Calculated properties

Ba2CaIn2O6 (space group I4/mmm), (001) surface, slab: large by the study of adsorption in HSE06 (starting from r²SCAN's structures) → HSE06 adsorption energy of CO -0.50 eV
AgCd3O12P3Pd(010) surface (space group C2/c, No. 15), slab: large by the study of adsorption in HSE06 (starting from r²SCAN+rVV10's structures) → HSE06 adsorption energy of CO -0.30 eV